DFT results

At the r²SCAN level, orthorhombic Zr2HfN (Immm, no. 71) (remark: without LO-TO splitting) shows a highest Γ-point phonon frequency of 555 1/cm.